DFT results

According to r2SCAN+rVV10, a (011̄8) slab of rhombohedral bismuth indium selenide BiInSe₃ (#160) has an E_surf of 0.41 J/m2. At the DFT (r2SCAN) level, a (1 2 0) slab of orthorhombic intermetallic TiNbRu₂ (#65) shows an E_surf of 2.25 J/m2. At the DFT (PBEsol) level, a (1 1 0) slab of tetragonal intermetallic RuNi₂Cu (#123) (3.6 Å film) shows an E_surf of 2.58 J/m2. According to DFT (r2SCAN), the (10-12) surface of InZr3N2 (P63/mmc) has an E_surf of 1.65 J/m2. At the r2SCAN+rVV10 level, a (1 1 4) slab of tetragonal intermetallic ScRh₄In₃ (#139) shows an E_surf of 1.72 J/m2. According to DFT (r2SCAN), a (0 0 1) slab of monoclinic CoI₂O₆ (#4) (9.3 Å film) has an E_surf of 0.55 J/m2. At the DFT (PBEsol) level, the (10-10) surface of CsMgI3 (P63/mmc) (14.1 Å film) shows an E_surf of 0.07 J/m2. At the DFT (r2SCAN) level, a (1 1 0) slab of tetragonal intermetallic Mn₂Al (#139) shows an E_surf of 1.60 J/m2. At the DFT (r2SCAN) level, a (1 0 1) slab of tetragonal strontium iron phosphide SrFe₂P₂ (#139) (10.7 Å film) (remark: doubtful: it includes the strain energy of another functional's geometry) shows an E_surf of 1.27 J/m2. According to r2SCAN+rVV10, the (1-11) surface of P4O7S (P-1) has an E_surf of 0.14 J/m2. According to DFT (r2SCAN), a (0001) slab of hexagonal cobalt niobium sulfide CoNb₄S₈ (#194) (outermost layer a half layer of Co, subsurface 4 S) has an E_surf of 0.46 J/m2. According to r2SCAN+rVV10, the (010) surface of RbAgCdTe2 (Pnma) has an E_surf of 0.40 J/m2.